Computed values

[r2SCAN] InBa₂SbO₆ [Fm-3m, #225]: cell volume = 570.0 Å³, number of formula units Z = 4, volume per atom = 14.25 Å³
[r2SCAN] Mn5Si3-type Zr₅Si₃: unit-cell volume (16 atoms) = 308.5 Å³
[MACE-MPA-0 (machine-learned potential)] Ir₃LaB₂ [P6/mmm, #191]: unit cell volume = 84.60 Å³, number of atoms in the cell = 6, volume per atom = 14.10 Å³
[HSE06+D3(BJ)] Nb2O2I3Br [P1]: cell volume V = 197.8 Å³, number of formula units Z = 1, volume per atom = 24.72 Å³
[r2SCAN] Au₂Mg₅Sr [Immm, #71]: unit-cell volume (16 atoms) = 379.0 Å³, volume per atom = 23.69 Å³
[r2SCAN+rVV10] La2YSb2 [P4/mbm]: cell volume = 314.8 Å³, number of formula units Z = 2
[PBEsol] WCo2 [Fd-3m]: unit cell volume = 278.4 Å³, number of formula units Z = 8
[PBEsol] Zn₄CdSSe₄ [Imm2, #44]: unit cell volume (20 atoms) = 455.4 Å³
[r2SCAN+U] RuFeLiO₄ [Cm, #8]: unit cell volume (28 atoms) = 293.7 Å³
[r2SCAN] LaGaSb2 [I-42d]: unit cell volume = 893.8 Å³, number of formula units Z = 8, volume per atom = 27.93 Å³
[r2SCAN] W₆MoNb [Pmmm, #47]: conventional cell volume (8 atoms) = 128.7 Å³
[r2SCAN] Sn₂MgS₃ [P-3m1, #164]: conventional cell volume = 134.4 Å³, number of formula units Z = 1
[r2SCAN] NaK₂As₇ [Cc, #9]: unit cell volume (Z = 4) = 1246 Å³
[HSE03] MnFe2Pt9 [P4/mmm] (remark: not the ground state): unit-cell volume = 178.3 Å³, number of atoms in the cell = 12
[r2SCAN] ZnBeCd₂S₃Se [Pm, #6]: cell volume V (Z = 1) = 172.9 Å³
[r2SCAN] rock-salt CdTe [Fm-3m]: unit-cell volume = 225.3 Å³, number of formula units Z = 4